{"formula": "tetragonal AlIr3La2Si4", "sg": "P-4m2", "xc": "r2SCAN", "electronic density of states at the Fermi level N(E_F) [per eV per atom]": 0.55}
{"formula": "orthorhombic AlGaAg2Ca", "sg": "Imm2", "xc": "r2SCAN", "electronic density of states at the Fermi level N(E_F) [per eV per atom]": 0.51}
{"formula": "rhombohedral PtFeMg2O6", "sg": "R3", "xc": "r2SCAN+U", "electronic density of states at the Fermi level N(E_F) [per eV per atom]": 0.36}
{"formula": "tetragonal Be12V", "sg": "I4/mmm", "xc": "r2SCAN", "electronic density of states at the Fermi level N(E_F) [per eV per atom]": 0.14}
{"formula": "orthorhombic Ni4Sr3Si4", "sg": "Immm", "xc": "r2SCAN", "electronic density of states at the Fermi level N(E_F) [per eV per atom]": 0.54}
{"formula": "orthorhombic MoScB2", "sg": "Amm2", "xc": "r2SCAN", "electronic density of states at the Fermi level N(E_F) [per eV per atom]": 0.35}
{"formula": "monoclinic TiMnTe4", "sg": "P2/m", "xc": "r2SCAN+rVV10", "electronic density of states at the Fermi level N(E_F) [per eV per atom]": 0.41}
{"formula": "Zr3IrPd", "sg": "Cmcm", "xc": "r2SCAN", "electronic density of states at the Fermi level N(E_F) [per eV per atom]": 0.89}
{"formula": "tetragonal MoTi2Ge2", "sg": "P4/mbm", "xc": "r2SCAN", "electronic density of states at the Fermi level N(E_F) [per eV per atom]": 0.32}
{"formula": "tetragonal SnIrY2", "sg": "P4/mmm", "xc": "r2SCAN", "electronic density of states at the Fermi level N(E_F) [per eV per atom]": 0.62}
{"formula": "monoclinic Mo5Nb", "sg": "C2/m", "xc": "r2SCAN", "electronic density of states at the Fermi level N(E_F) [per eV per atom]": 0.50}
{"formula": "monoclinic Cu3Sr3Si", "sg": "C2/m", "xc": "r2SCAN", "electronic density of states at the Fermi level N(E_F) [per eV per atom]": 0.46}
{"formula": "orthorhombic W2C", "sg": "Pbcn", "xc": "r2SCAN", "electronic density of states at the Fermi level N(E_F) [per eV per atom]": 0.45}
{"formula": "cubic Cr2MoV", "sg": "F-43m", "xc": "r2SCAN", "electronic density of states at the Fermi level N(E_F) [per eV per atom]": 0.91}
{"formula": "orthorhombic Al2Ga9Sr3", "sg": "Immm", "xc": "r2SCAN", "electronic density of states at the Fermi level N(E_F) [per eV per atom]": 0.35}
{"formula": "orthorhombic In4Pd4Y3", "sg": "Immm", "xc": "r2SCAN", "electronic density of states at the Fermi level N(E_F) [per eV per atom]": 0.58}